Compound, Symmetry, Method, Result
Fe3 Ni1, #10, DFT-r2SCAN, formation enthalpy -0.04 eV per atom
In3 Nb1 Rh4, #139, DFT-r2SCAN, Nb 4d partial density of states at the Fermi level per eV per Nb atom 0.34; Rh 4d partial density of states at the Fermi level per eV per Rh atom 0.24; In 5s partial density of states at the Fermi level per eV per In atom 0.011; In 5p partial density of states at the Fermi level per eV per In atom 0.090